DFT results

Q: What does r2SCAN meta-GGA give for La1 Sc1 Sn1 (P4/nmm)?
A: The imaginary part of the interband dielectric function at 0.5 eV is 16, the imaginary part of the interband dielectric function at 0.75 eV is 18, the imaginary part of the interband dielectric function at 1 eV is 14, the imaginary part of the interband dielectric function at 1.25 eV is 15, the imaginary part of the interband dielectric function at 1.5 eV is 13 and the imaginary part of the interband dielectric function at 2 eV is 18.

Task: estimate the r2SCAN meta-GGA result for Al1 Au2 Cu4 (I4/mmm).
Answer: imaginary part of the interband dielectric function at 3 eV 8.9 and imaginary part of the interband dielectric function at 5 eV 5.9

Q: What does r2SCAN meta-GGA give for Cr1 Ir1 Mn1 Si1 (F-43m)?
A: The imaginary part of the interband dielectric function at 3 eV is 21 and the imaginary part of the interband dielectric function at 5 eV is 11.

Task: estimate the r2SCAN+rVV10 result for Nb1 Ru1 Te1 (R-3m).
Answer: imaginary part of the interband dielectric function at 0.5 eV 12, imaginary part of the interband dielectric function at 0.75 eV 0.12, imaginary part of the interband dielectric function at 1 eV 1.3, imaginary part of the interband dielectric function at 1.25 eV 3.4, imaginary part of the interband dielectric function at 1.5 eV 8.6 and imaginary part of the interband dielectric function at 2 eV 12

Task: estimate the r2SCAN meta-GGA result for Ga4 Pd1 Pt3 Y2 (P-4m2).
Answer: imaginary part of the interband dielectric function at 0.5 eV 69, imaginary part of the interband dielectric function at 0.75 eV 65, imaginary part of the interband dielectric function at 1 eV 44, imaginary part of the interband dielectric function at 1.25 eV 36, imaginary part of the interband dielectric function at 1.5 eV 21 and imaginary part of the interband dielectric function at 2 eV 11

Task: estimate the r2SCAN meta-GGA result for P2 Sr1 Zr1 (R3m).
Answer: imaginary part of the interband dielectric function at 0.5 eV 0.55, imaginary part of the interband dielectric function at 0.75 eV 5.9, imaginary part of the interband dielectric function at 1 eV 12, imaginary part of the interband dielectric function at 1.25 eV 21, imaginary part of the interband dielectric function at 1.5 eV 19 and imaginary part of the interband dielectric function at 2 eV 8.9

Q: What does r2SCAN meta-GGA give for Cu2 Ni1 Y2 (C2/m)?
A: The imaginary part of the interband dielectric function at 3 eV is 9.8 and the imaginary part of the interband dielectric function at 5 eV is 5.5.

Task: estimate the r2SCAN meta-GGA result for Ag1 Ga1 Zn14 (Amm2).
Answer: imaginary part of the interband dielectric function at 3 eV 10 and imaginary part of the interband dielectric function at 5 eV 2.0

Q: What does r2SCAN meta-GGA give for Al11 Cu1 Y1 (C2/m)?
A: The imaginary part of the interband dielectric function at 0.5 eV is 220, the imaginary part of the interband dielectric function at 0.75 eV is 133, the imaginary part of the interband dielectric function at 1 eV is 86, the imaginary part of the interband dielectric function at 1.25 eV is 57, the imaginary part of the interband dielectric function at 1.5 eV is 42 and the imaginary part of the interband dielectric function at 2 eV is 28.

Q: What does r2SCAN meta-GGA give for Y5TaN6 (C2/m)?
A: The imaginary part of the interband dielectric function at 3 eV is 3.5 and the imaginary part of the interband dielectric function at 5 eV is 4.2.

Q: What does r2SCAN meta-GGA give for Al1 Ca3 In1 (Cmcm)?
A: The imaginary part of the interband dielectric function at 3 eV is 6.4 and the imaginary part of the interband dielectric function at 5 eV is 3.4.

Task: estimate the r2SCAN meta-GGA result for Ca3Ir2Zn9 (Immm).
Answer: imaginary part of the interband dielectric function at 0.5 eV 105, imaginary part of the interband dielectric function at 0.75 eV 66, imaginary part of the interband dielectric function at 1 eV 45, imaginary part of the interband dielectric function at 1.25 eV 30, imaginary part of the interband dielectric function at 1.5 eV 19 and imaginary part of the interband dielectric function at 2 eV 15

Task: estimate the r2SCAN meta-GGA result for Cu4 P1 (I-42m).
Answer: imaginary part of the interband dielectric function at 3 eV 17 and imaginary part of the interband dielectric function at 5 eV 5.3

Task: estimate the r2SCAN meta-GGA result for NiPSe (P213).
Answer: imaginary part of the interband dielectric function at 0.5 eV 85, imaginary part of the interband dielectric function at 0.75 eV 17, imaginary part of the interband dielectric function at 1 eV 19, imaginary part of the interband dielectric function at 1.25 eV 17, imaginary part of the interband dielectric function at 1.5 eV 15 and imaginary part of the interband dielectric function at 2 eV 15

Q: What does r2SCAN meta-GGA give for RhPt4In (C2/m)?
A: The imaginary part of the interband dielectric function at 0.5 eV is 114, the imaginary part of the interband dielectric function at 0.75 eV is 86, the imaginary part of the interband dielectric function at 1 eV is 63, the imaginary part of the interband dielectric function at 1.25 eV is 52, the imaginary part of the interband dielectric function at 1.5 eV is 38 and the imaginary part of the interband dielectric function at 2 eV is 24.

Task: estimate the r2SCAN meta-GGA result for Ba2Pd4AuGa3 (P-4m2).
Answer: imaginary part of the interband dielectric function at 0.5 eV 58, imaginary part of the interband dielectric function at 0.75 eV 49, imaginary part of the interband dielectric function at 1 eV 33, imaginary part of the interband dielectric function at 1.25 eV 21, imaginary part of the interband dielectric function at 1.5 eV 19 and imaginary part of the interband dielectric function at 2 eV 13